Calculations on AlCoFe6 (space group Cmmm) with DFT (r2SCAN) yield an energy above hull (E_hull) of 26 meV atom⁻¹, an atomization energy per atom of 4.67 eV/atom, a DOS(E_F) of 0.40 per eV per atom, a γ_bare of 7.60 mJ/(mol K²) and a density of 7.35 g/cm3.
With DFT (r2SCAN), we obtain for Mo3Sc2Si4 (space group P21/c) an energy above hull (E_hull) of 13 meV atom⁻¹, an atomization energy per atom of 5.58 eV/atom, a DOS(E_F) of 0.30 per eV per atom, a γ_bare of 6.48 mJ/(mol K²) and a density of 5.81 g/cm3.
Calculations on TbZrSb (space group I4/mmm) with r2SCAN+rVV10 (remark: 4f levels left out) yield an energy above hull (E_hull) of 0.0 meV atom⁻¹, a DOS(E_F) of 0.94 per eV per atom, a γ_bare of 6.60 mJ/(mol K²), a density of 8.19 g/cm3 and a formation enthalpy with spin-orbit coupling of -0.962 eV/atom.
With r2SCAN+U, we obtain for CuNi2Fe3P6O24 (space group R3) an energy above hull (E_hull) of 90 meV atom⁻¹, a DOS(E_F) of 0.38 per eV per atom, a γ_bare of 32.0 mJ/(mol K²) and a density of 3.59 g/cm3.
With DFT (r2SCAN), we obtain for Cu3Pd3Ni2 (space group Immm) an energy above hull (E_hull) of 66 meV atom⁻¹, an atomization energy per atom of 4.19 eV/atom, a DOS(E_F) of 0.74 per eV per atom, a γ_bare of 14.00 mJ/(mol K²) and a density of 10.3 g/cm3.
Calculations on Sn3IrRu2Mg3 (space group P-62m) with DFT (r2SCAN) yield an energy above hull (E_hull) of 113 meV atom⁻¹, an atomization energy per atom of 4.04 eV/atom, a DOS(E_F) of 0.44 per eV per atom, a γ_bare of 9.36 mJ/(mol K²), a density of 8.69 g/cm3 and a formation enthalpy with spin-orbit coupling of -0.187 eV/atom.
Calculations on In3Ag (space group R-3m) with DFT (r2SCAN) yield an energy above hull (E_hull) of 59 meV atom⁻¹, an atomization energy per atom of 2.51 eV/atom, a DOS(E_F) of 0.34 per eV per atom, a γ_bare of 3.24 mJ/(mol K²) and a density of 7.95 g/cm3.
Calculations on Pd6UNa (space group P4/mmm) with DFT (r2SCAN) yield an energy above hull (E_hull) of 13 meV atom⁻¹, an atomization energy per atom of 4.31 eV/atom, a DOS(E_F) of 0.62 per eV per atom, a γ_bare of 11.76 mJ/(mol K²), a density of 11.18 g/cm3 and a formation enthalpy with spin-orbit coupling of -0.427 eV/atom.
With DFT (r2SCAN), we obtain for AlFe3Sc2 (space group P63/mmc) an energy above hull (E_hull) of 10 meV atom⁻¹, an atomization energy per atom of 4.53 eV/atom, a DOS(E_F) of 0.67 per eV per atom, a γ_bare of 9.48 mJ/(mol K²) and a density of 5.15 g/cm3.
Calculations on Ni8CoFe2 (space group C2/m) with DFT (r2SCAN) yield an energy above hull (E_hull) of 33 meV atom⁻¹, an atomization energy per atom of 4.73 eV/atom, a DOS(E_F) of 0.80 per eV per atom, a γ_bare of 20.9 mJ/(mol K²) and a density of 8.98 g/cm3.
With r2SCAN+rVV10, we obtain for AgRb2Cl3F (space group Immm) an energy above hull (E_hull) of 37 meV atom⁻¹, an atomization energy per atom of 3.15 eV/atom, a DOS(E_F) of 0.29 per eV per atom, a γ_bare of 4.83 mJ/(mol K²) and a density of 3.71 g/cm3.
With DFT (r2SCAN), we obtain for InSc2Y (space group I-4m2) an energy above hull (E_hull) of 79 meV atom⁻¹, an atomization energy per atom of 3.94 eV/atom, a DOS(E_F) of 0.47 per eV per atom, a γ_bare of 4.48 mJ/(mol K²) and a density of 4.84 g/cm3.